Computed values

compound  symmetry  theory  remark  result
InCdGaF6  P312  r2SCAN  -  cell volume V 152.9 Å³; number of atoms in the cell 9; volume per atom 16.99 Å³
YBrCl₂  P1, #1  LDA  -  cell volume V 231.0 Å³; number of formula units Z 2; volume per atom 28.88 Å³
SrF₂ (strontium fluoride)  P6̄2m, #189  r2SCAN  -  cell volume V 130.9 Å³; number of formula units Z 3
Pb₅TaSb₃O₁₅  P3m1, #156  PBEsol  -  cell volume V (Z = 1) 322.4 Å³; volume per atom 13.43 Å³
C7H4O6Ru  P21/c  r²SCAN+rVV10  -  cell volume V 867.6 Å³; number of formula units Z 4
ZnCdAs2O7  Cc  r²SCAN+rVV10  -  cell volume V (Z = 4) 556.6 Å³; volume per atom 12.65 Å³
MgZnBeF₆  Pna2₁, #33  HSE06  -  cell volume V 397.8 Å³; number of formula units Z 4
cubic ruthenium diselenide  -  PBEsol  -  cell volume V 207.4 Å³; number of formula units Z 4
CaAcGaO₄  I4mm, #107  MACE-MPA-0 (machine-learned potential)  -  cell volume V 192.3 Å³; number of atoms in the cell 14
glaserite-type K₃ScV₂O₈  -  r2SCAN  -  cell volume V (Z = 1) 212.8 Å³
Y₆Ir₅  Immm, #71  r2SCAN  -  cell volume V 494.1 Å³; number of formula units Z 2
Pd3Au  I4/mmm  HISS  doubtful: it relaxed to a cell whose proportions differ from the given one's by over 8%  cell volume V (Z = 2) 124.7 Å³